DFT results

We ran r²SCAN+rVV10 on Bi2Sr2Ra (P-3m1, trigonal) and found that its m_e* (∥ ab) is 0.15 m0 and its conduction-band effective mass along c is 0.12 m0.

We ran r²SCAN+rVV10 on bcc Nb(110)/zircon-type HfSiO4(110) (remark: this method failed a lab check: work of separation) and found that its work of separation W_sep is 1.71 J m⁻².

When SrSc2O4 (strontium scandate) (Pnma, orthorhombic) is calculated with r2SCAN, the root-mean-square displacement of Sr along one axis at 298 K is 0.069 Å, the root-mean-square displacement of Sc along one axis at 298 K is 0.063 Å and the root-mean-square displacement of O along one axis at 298 K is 0.072 Å.

When a random substitutional alloy of ZnS0.378Te0.622 (F-43m, cubic) is calculated with HSE06, the calculated band gap including spin-orbit coupling is 1.96 eV, the calculated bowing parameter b of the energy gap is 2.45 eV and the band gap bowing with SOC is 2.55 eV.

When CaCrP2O8 (P-3, trigonal) is calculated with HSE06, the largest sphere-integrated Cr moment magnitude is 1.72 Bohr magnetons.

When La3Ga2Al4 (C2/m) is calculated with r2SCAN, the wavelength of the dip in R(λ) is 530 nm and the reflectivity at the bottom of the spectral dip is 46 %.

When Cr4MnAgSe8 (F-43m, cubic) is calculated with r2SCAN, the net spin moment is 1.14 μB per atom.

When Pd2MgBa2 (C2/m, monoclinic) is calculated with r2SCAN, the shortest Mg–Pd bond length is 2.76 Å, the shortest Pd–Pd distance is 2.85 Å and the shortest Ba–Pd bond length is 3.18 Å.

When P2TeSe6 (R3, rhombohedral) is calculated with HSE06 + SOC, the intrinsic conductivity normalised by the relaxation time τ at 900 K is 0.00067 ×10¹⁸ per Ω m s.

When Pt9Cr2Hf (P4/mmm, tetragonal) is calculated with r2SCAN, the Cr atomic magnetic moment μ(Cr) is 3.17 Bohr magnetons.

We ran r²SCAN+rVV10 on Sn2PuF8 (C2/m, monoclinic) and found that its saturation magnetisation μ_0M_s is 0.26 T.

We ran r2SCAN on CuAs2O4 (copper(II) metaarsenite) (P4_2/mbc, tetragonal) and found that its ∂P_a/∂T at constant strain at 300 K is 1.6 MPa/K, its compressive thermal stress along b per unit temperature rise in a fixed cell at 300 K is 1.6 MPa/K and its temperature derivative of thermal pressure in the c direction at 300 K is 0.60 MPa/K.

We ran HSE06 on Mo4W5 (I4/mmm, tetragonal) ((100) plane strained biaxially by -2%) and found that its mean atomic volume is 15.2 Å^3/atom.

When ScPd4InGa2 (P4/mmm) is calculated with HSE06 (remark: without LO-TO splitting), the highest Γ-point phonon frequency is 247 cm^-1.

When ScAgTe2 (R3m, rhombohedral) is calculated with r²SCAN+rVV10 and r²SCAN, the average ħω_LO is 27 meV.

When Nb2MgO4 (Pmma, orthorhombic) is calculated with an independent-particle absorption spectrum (r²SCAN+rVV10, shifted to HSE06's gap), the calculated energy of the absorption threshold above the fundamental gap is 0.14 eV, the birefringence Δn at 589 nm is 1.642 and the real refractive index (589 nm) is 3.25.

When Pt7Al (Fm-3m) is calculated with r2SCAN, the N(E_F) including spin-orbit coupling is 1.01 per eV per atom and the cohesive energy including spin-orbit coupling is 5.30 eV atom⁻¹.

When NiZnSrF6(10-11) surface (P-31c, trigonal) (F termination above SrF (out of SrF2) and Zn, from the bulk band edges) is calculated with HSE06, the surface electron affinity (EA) is 1.55 eV.

We ran r2SCAN on Ce2MnO2S2 (C2/m) and found that its net spin moment is 0.00 μB per atom.

We ran r2SCAN on SnPdTe (Pca2_1, orthorhombic) and found that its Re(ε) at 633 nm is 5.0 and its ε″(633 nm) is 33.

We ran HSE06 on C16H12N8PdPtS4 (C2/m, monoclinic) and found that its calculated minimum direct band gap is 2.30 eV, its calculated band gap including spin-orbit coupling is 2.24 eV and its calculated direct band gap with SOC is 2.28 eV.

When Co2Ge3Te3 (R-3) is calculated with r²SCAN+rVV10, the ρ is 7.27 g/cm³, the decomposition energy ΔE_d (compound minus competing phases) is 17 meV per atom and the cohesion energy is 3.86 eV atom⁻¹.

When Mo2HfO5 (C2/m, monoclinic) is calculated with r2SCAN, the ρ is 7.37 g/cm³, the decomposition energy ΔE_d (compound minus competing phases) is 159 meV per atom, the cohesion energy is 6.43 eV atom⁻¹ and the DOS at the Fermi level is 0.21 per eV per atom.

When Pu2CuBaN4 (Cmcm, orthorhombic) is calculated with r2SCAN, the occupation n_5f per Pu atom is 4.9, the barycentre of the filled part of the Pu 5f band referenced to the Fermi energy is -1.65 eV, the occupation n_2p per N atom is 4.0 and the barycentre of the filled part of the N 2p band referenced to the Fermi energy is -3.01 eV.